When amorphous Zn53Sn47 oxide is calculated with r2SCAN+rVV10 (remark: a learned potential made the glass), the density is 6.23 g/cm³.
When Al3MnCa2 [R-3m, rhombohedral] is calculated with r2SCAN, the density is 2.85 g/cm³, the energy above competing phases is -16 meV/atom, the cohesive energy is 3.35 eV/atom and the states at Fermi level is 0.31 per eV per atom.
We ran r2SCAN on Ni4ScSi3 [P21/m, monoclinic] and found that its density is 5.94 g/cm³, its energy above competing phases is 67 meV/atom, its cohesive energy is 5.23 eV/atom and its states at Fermi level is 0.55 per eV per atom.
We ran a learned potential on amorphous Si18Ga12Te70 and found that its density is 4.734 g/cm³, its number density is 27.749 atoms/nm³ and its mean coordination is 2.684.
We ran r2SCAN on RuCrSmSrO6 [P2/c, monoclinic] and found that its density is 6.94 g/cm³.
We ran PBEsol on Ca2Pt3In [R-3m] and found that its density is 11.06 g/cm³, its energy above competing phases is 21 meV/atom and its states at Fermi level is 0.43 per eV per atom.
We ran r2SCAN on Ba3P2Te6 [R-3c, rhombohedral] and found that its density is 4.73 g/cm³, its energy above competing phases is 140 meV/atom and its cohesive energy is 3.45 eV/atom.
We ran HSE06 on TaZn4PN6 [Cm, monoclinic] and found that its density is 6.660 g/cm³, its mean distance to the nearest neighbour is 1.829 Å, its lattice constant a is 5.584 Å, its lattice constant b is 9.541 Å, its lattice constant c is 5.219 Å and its β of the conventional cell is 90.31 °.
When Zn5I2O12 [R3, rhombohedral] is calculated with r2SCAN, the density is 6.33 g/cm³, the energy above competing phases is 24 meV/atom and the cohesive energy is 3.29 eV/atom.
We ran r2SCAN on Ba2AgAuIn [Pmmm] (1 + 1 superlattice) and found that its density is 7.383 g/cm³, its mean distance to the nearest neighbour is 3.157 Å, its lattice constant a is 4.819 Å, its lattice constant b is 6.533 Å, its lattice constant c is 9.921 Å and its mean distance from Ag to its 10 nearest neighbours is 3.353 Å.
When amorphous In29Zn6.5Sn4.8O59.7 is calculated with r2SCAN+rVV10 (remark: a learned potential made the glass), the density is 6.765 g/cm³, the Young's modulus is 112.456 GPa, the mean coordination of the cations is 5.474, the mean bond length is 2.129 Å and the formation energy is -1.757 eV/atom.
We ran r2SCAN on Ti3ZrN4 [Cmmm, orthorhombic] and found that its density is 5.94 g/cm³, its energy above competing phases is 53 meV/atom, its cohesive energy is 6.75 eV/atom and its states at Fermi level is 0.42 per eV per atom.